Simulation summary

When NaTlCaO3 (P21/m) is calculated with r2SCAN shifted to the HSE06 gap, the calculated excess of the optical onset over the energy gap is 0.47 eV, the optical absorption edge at 10 μm⁻¹ (direct transitions only) is 3.28 eV, the 589 nm absorption coefficient due to k-conserving transitions is 0.00 per μm and the ideal solar cell efficiency for a 0.5 μm thick absorber with direct absorption only is 7.9 %. When Zr2Cu2Al (Cmmm) is calculated with r²SCAN, the spectral width of the indefinite-permittivity range is 0.00 eV and the mean ε2 over 800–2500 nm (interband only, no Drude term) is 41.